When ordered HfTa0.5Nb0.5Ge (Immm, #71) is calculated with SevenNet-l3i5 (machine-learned potential), the modulus of rigidity (Hill average) is 47.16 GPa, the modulus of elasticity (Hill average) is 128.0 GPa, the ν (Hill average) is 0.357, the polycrystalline longitudinal sound velocity is 4.246 km s⁻¹, the isotropic aggregate VS is 2.004 km s⁻¹ and the ΘD (elastic) is 254.8 K. We ran LDA on Sn2Si3Ge3 (Cm) and found that its modulus of rigidity (Hill average) is 47.07 GPa, its modulus of elasticity (Hill average) is 115.5 GPa, its maximum zone-centre phonon frequency ω_max of the modelled cell is 381.9 cm-1, its ν (Hill average) is 0.227, its Vickers hardness HV from an empirical formula is 7.107 GPa and its polycrystalline longitudinal sound velocity is 5.272 km s⁻¹. We ran r2SCAN on CaCdV2O7 (C2) and found that its modulus of rigidity (Hill average) is 30.47 GPa, its modulus of elasticity (Hill average) is 81.88 GPa, its maximum zone-centre phonon frequency ω_max of the modelled cell is 933.3 cm-1, its ΔE_mix vs. C2/m Cd2V2O7 and C2/m Ca2V2O7 is 1.980 meV atom⁻¹, its ν (Hill average) is 0.344 and its polycrystalline longitudinal sound velocity is 5.791 km s⁻¹. When LaCoBN (P4/nmm) is calculated with MACE-MPA-0 (machine-learned potential), the modulus of rigidity (Hill average) is 63.18 GPa, the modulus of elasticity (Hill average) is 165.3 GPa, the elastic constant C11 is 229.8 GPa, the elastic constant C12 is 124.7 GPa, the elastic constant C13 is 94.30 GPa and the elastic constant C33 is 212.6 GPa. We ran PET-MAD-S 1.6 (machine-learned potential) on ordered Ba0.5Sr0.5Te (R3m, #160) and found that its modulus of rigidity (Hill average) is 17.39 GPa, its modulus of elasticity (Hill average) is 44.27 GPa, its elastic constant C11 is 50.19 GPa, its elastic constant C12 is 21.51 GPa, its elastic constant C13 is 20.92 GPa and its elastic constant C33 is 66.84 GPa. We ran MACE-MPA-0+D3(BJ) (machine-learned potential) on RbGeVCl6 (P312) and found that its modulus of rigidity (Hill average) is 6.12 GPa, its modulus of elasticity (Hill average) is 16.19 GPa, its elastic constant C11 is 32.75 GPa, its elastic constant C12 is 18.53 GPa, its elastic constant C13 is 10.88 GPa and its elastic constant C33 is 12.92 GPa. When Co4Cu (R-3m) is calculated with MACE-MPA-0 (machine-learned potential), the modulus of rigidity (Hill average) is 88.77 GPa, the modulus of elasticity (Hill average) is 230.0 GPa, the elastic constant C11 is 337.2 GPa, the elastic constant C12 is 131.2 GPa, the elastic constant C13 is 96.75 GPa and the elastic constant C33 is 360.8 GPa. When ZnCdGe2P3As (P1) is calculated with MACE-MPA-0 (machine-learned potential), the modulus of rigidity (Hill average) is 26.33 GPa, the modulus of elasticity (Hill average) is 69.96 GPa, the ν (Hill average) is 0.328, the polycrystalline longitudinal sound velocity is 4.777 km s⁻¹, the isotropic aggregate VS is 2.415 km s⁻¹ and the ΘD (elastic) is 285.2 K. When ordered InP0.2As0.4Sb0.4 (Imm2, #44) is calculated with PET-OMat-S (machine-learned potential), the modulus of rigidity (Hill average) is 22.67 GPa, the modulus of elasticity (Hill average) is 58.08 GPa, the ν (Hill average) is 0.281, the Vickers hardness HV from an empirical formula is 3.423 GPa, the polycrystalline longitudinal sound velocity is 3.764 km s⁻¹ and the isotropic aggregate VS is 2.077 km s⁻¹. We ran PET-OMat-S (machine-learned potential) on Nb3MoAl2B2 (P3m1, #156) and found that its modulus of rigidity (Hill average) is 94.78 GPa, its modulus of elasticity (Hill average) is 236.4 GPa, its elastic constant C11 is 259.4 GPa, its elastic constant C12 is 95.57 GPa, its elastic constant C13 is 108.3 GPa and its elastic constant C33 is 261.0 GPa. We ran SevenNet-l3i5 (machine-learned potential) on Rh8Cu (I4/mmm, #139) and found that its modulus of rigidity (Hill average) is 95.83 GPa, its modulus of elasticity (Hill average) is 254.1 GPa, its elastic constant C11 is 404.0 GPa, its elastic constant C12 is 119.2 GPa, its elastic constant C13 is 207.6 GPa and its elastic constant C33 is 313.6 GPa. We ran PET-OMAD-S (machine-learned potential) on WRh (P4/nmm, #129) and found that its modulus of rigidity (Hill average) is 85.56 GPa, its modulus of elasticity (Hill average) is 233.6 GPa, its elastic constant C11 is 359.8 GPa, its elastic constant C12 is 306.7 GPa, its elastic constant C13 is 227.6 GPa and its elastic constant C33 is 368.4 GPa. When ordered BaSi0.5Ge0.5O3 (P21, #4) is calculated with PBEsol, the modulus of rigidity (Hill average) is 27.51 GPa, the modulus of elasticity (Hill average) is 71.19 GPa, the ν (Hill average) is 0.294, the polycrystalline longitudinal sound velocity is 4.428 km s⁻¹ and the isotropic aggregate VS is 2.391 km s⁻¹. When C4VMo7 (P3m1, #156) is calculated with PET-OMat-S (machine-learned potential), the modulus of rigidity (Hill average) is 133.1 GPa, the modulus of elasticity (Hill average) is 338.3 GPa, the maximum zone-centre phonon frequency ω_max of the modelled cell is 677.5 cm-1, the ΔE_mix vs. P-3m1 CV2 and P-3m1 CMo2 is -9.511 meV atom⁻¹, the ν (Hill average) is 0.271 and the polycrystalline longitudinal sound velocity is 7.015 km s⁻¹. When ZrPtSn (F-43m, #216) is calculated with PET-OMAD-S (machine-learned potential), the modulus of rigidity (Hill average) is 60.97 GPa, the modulus of elasticity (Hill average) is 158.6 GPa, the elastic constant C11 is 202.8 GPa, the elastic constant C12 is 97.19 GPa, the elastic constant C44 is 67.14 GPa and the ν (Hill average) is 0.300. We ran PET-OMat-S (machine-learned potential) on Zr2Ti3C4N (Immm, #71) and found that its modulus of rigidity (Hill average) is 158.3 GPa, its modulus of elasticity (Hill average) is 388.1 GPa, its maximum zone-centre phonon frequency ω_max of the modelled cell is 629.3 cm-1, its ΔE_mix vs. Immm Ti5C4N and Immm Zr5C4N is 62.35 meV atom⁻¹, its ν (Hill average) is 0.226 and its polycrystalline longitudinal sound velocity is 8.839 km s⁻¹. We ran PET-OMat-S (machine-learned potential) on Ta4Cr3 (P6/mmm, #191) and found that its modulus of rigidity (Hill average) is 93.71 GPa, its modulus of elasticity (Hill average) is 246.6 GPa, its elastic constant C11 is 352.7 GPa, its elastic constant C12 is 160.7 GPa, its elastic constant C13 is 153.1 GPa and its elastic constant C33 is 366.4 GPa. When In2AlGaS6 (P1) is calculated with r2SCAN, the modulus of rigidity (Hill average) is 18.21 GPa, the modulus of elasticity (Hill average) is 45.90 GPa, the ν (Hill average) is 0.260, the polycrystalline longitudinal sound velocity is 3.971 km s⁻¹ and the isotropic aggregate VS is 2.260 km s⁻¹. When Ni2CrAl3O8 (R-3m, #166) is calculated with rigid-ion Morse (force field), the modulus of rigidity (Hill average) is 81.75 GPa, the modulus of elasticity (Hill average) is 217.6 GPa, the elastic constant C11 is 340.1 GPa, the elastic constant C12 is 157.7 GPa, the elastic constant C13 is 136.9 GPa and the elastic constant C33 is 387.9 GPa. When Cs2NpCl6 (Fm-3m) is calculated with PET-OMat-S+D3(BJ) (machine-learned potential), the modulus of rigidity (Hill average) is 6.00 GPa, the modulus of elasticity (Hill average) is 15.53 GPa, the elastic constant C11 is 18.17 GPa, the elastic constant C12 is 9.64 GPa, the elastic constant C44 is 7.55 GPa and the ν (Hill average) is 0.293. When Y3Ag4InTe8 (C2/m, #12) is calculated with MACE-MPA-0 (machine-learned potential) (remark: doubtful), the modulus of rigidity (Hill average) is 6.55 GPa, the modulus of elasticity (Hill average) is 18.30 GPa, the ν (Hill average) is 0.397, the polycrystalline longitudinal sound velocity is 2.771 km s⁻¹, the isotropic aggregate VS is 1.147 km s⁻¹ and the ΘD (elastic) is 114.7 K. When Hf2N2Se (P63/mmc, #194) is calculated with PET-OMat-S (machine-learned potential), the modulus of rigidity (Hill average) is 75.61 GPa, the modulus of elasticity (Hill average) is 196.4 GPa, the elastic constant C11 is 270.9 GPa, the elastic constant C12 is 141.2 GPa, the elastic constant C13 is 96.56 GPa and the elastic constant C33 is 260.6 GPa. When PbSr2RhO5 (Immm, #71) is calculated with PET-MAD-S 1.6 (machine-learned potential), the modulus of rigidity (Hill average) is 38.00 GPa, the modulus of elasticity (Hill average) is 102.6 GPa, the ν (Hill average) is 0.350, the polycrystalline longitudinal sound velocity is 4.828 km s⁻¹, the isotropic aggregate VS is 2.317 km s⁻¹ and the ΘD (elastic) is 316.4 K. We ran PBEsol on ZnScGaSe2STe (P1) and found that its modulus of rigidity (Hill average) is 10.13 GPa, its modulus of elasticity (Hill average) is 27.16 GPa, its maximum zone-centre phonon frequency ω_max of the modelled cell is 338.9 cm-1, its ΔE_mix vs. P1 ZnScGaSe3Te and P1 ZnScGaS3Te is 4.050 meV atom⁻¹, its ν (Hill average) is 0.340 and its polycrystalline longitudinal sound velocity is 3.058 km s⁻¹. When AgAlSiO4 (I-4, #82) is calculated with PET-OMAD-S (machine-learned potential), the modulus of rigidity (Hill average) is 31.40 GPa, the modulus of elasticity (Hill average) is 83.13 GPa, the elastic constant C11 is 120.3 GPa, the elastic constant C12 is 57.76 GPa, the elastic constant C13 is 63.27 GPa and the elastic constant C33 is 100.5 GPa. When CuRu4Ni3 (P2/m, #10) is calculated with PBEsol, the modulus of rigidity (Hill average) is 126.2 GPa, the modulus of elasticity (Hill average) is 327.2 GPa, the ν (Hill average) is 0.296, the polycrystalline longitudinal sound velocity is 6.303 km s⁻¹, the isotropic aggregate VS is 3.392 km s⁻¹ and the ΘD (elastic) is 490.0 K. When BaSr2Tl3Sn3H3 (R3, #146) is calculated with PBEsol, the modulus of rigidity (Hill average) is 23.22 GPa, the modulus of elasticity (Hill average) is 57.34 GPa, the elastic constant C11 is 86.90 GPa, the elastic constant C12 is 30.37 GPa, the elastic constant C13 is 18.65 GPa and the elastic constant C33 is 41.22 GPa. We ran PET-MAD-S 1.6 (machine-learned potential) on Na5F4Br (I4/m, #87) and found that its modulus of rigidity (Hill average) is 20.33 GPa, its modulus of elasticity (Hill average) is 51.76 GPa, its elastic constant C11 is 77.13 GPa, its elastic constant C12 is 29.76 GPa, its elastic constant C13 is 15.02 GPa and its elastic constant C33 is 70.67 GPa. When Mg2NaAlTe4 (I-42m, #121) is calculated with MACE-MPA-0 (machine-learned potential), the modulus of rigidity (Hill average) is 9.73 GPa, the modulus of elasticity (Hill average) is 26.11 GPa, the elastic constant C11 is 46.87 GPa, the elastic constant C12 is 22.48 GPa, the elastic constant C13 is 23.65 GPa and the elastic constant C33 is 26.99 GPa. We ran PBEsol on RbNaPb2As2 (P3m1) and found that its modulus of rigidity (Hill average) is 12.92 GPa, its modulus of elasticity (Hill average) is 32.76 GPa, its elastic constant C11 is 48.69 GPa, its elastic constant C12 is 15.85 GPa and its elastic constant C13 is 16.45 GPa. We ran PET-MAD-S 1.6 (machine-learned potential) on BaSr3AsSbBr2 (Pm) and found that its modulus of rigidity (Hill average) is 16.53 GPa, its modulus of elasticity (Hill average) is 40.93 GPa, its maximum zone-centre phonon frequency ω_max of the modelled cell is 160.3 cm-1, its ΔE_mix vs. P2/m Sr4AsSbBr2 and P2/m Ba4AsSbBr2 is -0.558 meV atom⁻¹, its ν (Hill average) is 0.238 and its polycrystalline longitudinal sound velocity is 3.343 km s⁻¹. When Ga7P3As3Sb (R3m) is calculated with PET-MAD-S 1.6 (machine-learned potential), the modulus of rigidity (Hill average) is 41.74 GPa, the modulus of elasticity (Hill average) is 103.5 GPa, the elastic constant C11 is 127.5 GPa, the elastic constant C12 is 38.58 GPa, the elastic constant C13 is 30.76 GPa and the elastic constant C33 is 141.3 GPa.